{"compound": "Hg4AsCl4", "space_group": "C2/m, #12", "method": "r2SCAN+rVV10", "cell volume (36 atoms) [Å³]": 932.0}
{"compound": "ReTi", "space_group": "Pm-3m, #221", "method": "GGA-PBEsol", "cell volume (Z = 1) [Å³]": 29.35}
{"compound": "Ga2Al3As4Sb", "space_group": "R3m", "method": "GGA-PBEsol", "cell volume (hexagonal axes) [Å³]": 718.8, "number of formula units Z": 3}
{"compound": "Zr2SSe3", "space_group": "P-1", "method": "r2SCAN+D3(BJ)", "cell volume (12 atoms) [Å³]": 307.0, "volume per atom [Å³]": 25.58}
{"compound": "SnIrRuMg", "space_group": "F-43m, #216", "method": "GGA-PBEsol", "cell volume [Å³]": 246.5, "number of formula units Z": 4, "volume per atom [Å³]": 15.40}
{"compound": "InBPSb", "space_group": "R3m, #160", "method": "rev-vdW-DF2", "cell volume (hexagonal axes, 12 atoms) [Å³]": 240.8}
{"compound": "Ag5CuPt3", "space_group": "Imm2, #44", "method": "r2SCAN+rVV10", "cell volume [Å³]": 282.1, "number of atoms in the cell": 18}
{"compound": "ScIn3O6", "space_group": "R3", "method": "r2SCAN+rVV10", "cell volume (hexagonal axes, Z = 3) [Å³]": 372.0}
{"compound": "Ge4Sn5SiC6", "space_group": "Cm, #8", "method": "r2SCAN meta-GGA", "cell volume [Å³]": 542.9, "number of formula units Z": 2, "volume per atom [Å³]": 16.97}
{"compound": "CdMgSSe", "space_group": "P3m1, #156", "method": "r2SCAN meta-GGA", "cell volume [Å³]": 102.9, "number of atoms in the cell": 4}
{"compound": "AuMg3N", "space_group": "Pm-3m, #221", "method": "HSE06 hybrid DFT", "cell volume (5 atoms) [Å³]": 76.54}
{"compound": "Ga6Au2Gd2Si3", "space_group": "I4mm, #107", "method": "PBE+U", "cell volume [Å³]": 507.5, "number of atoms in the cell": 26}
{"compound": "In3AlN3P", "space_group": "P3m1", "method": "CHGNet 0.3.0 (machine-learned potential)", "cell volume (Z = 1) [Å³]": 133.0}
{"compound": "orthorhombic sodium tantalate", "space_group": "Pnma, #62", "method": "PET-OMat-S (machine-learned potential)", "cell volume (20 atoms) [Å³]": 242.7}
{"compound": "AlNi2Ti", "space_group": "Fm-3m, #225", "method": "r2SCAN meta-GGA", "cell volume [Å³]": 199.9, "number of formula units Z": 4, "volume per atom [Å³]": 12.49}
{"compound": "ordered PbS0.75Se0.25", "space_group": "Imm2, #44", "method": "rev-vdW-DF2", "cell volume (16 atoms) [Å³]": 426.7}